First-principles data

Q: What does BLYP give for beta-caesium sulfate (remark: the highest polar mode's)?
A: The TO phonon at Γ is 1037 cm⁻¹.

Measurements on CaS (Fm-3m) find a zone-centre TO phonon of 229 cm⁻¹.
Q: What does r²SCAN+D3 give for rock-salt CaS in Fm-3m?
A: The TO phonon at Γ is 237 cm⁻¹.